Task: estimate the r²SCAN result for Ti3Re3Si2B [Pm].
Answer: cell volume V 243.0 Å³ and number of atoms in the cell 18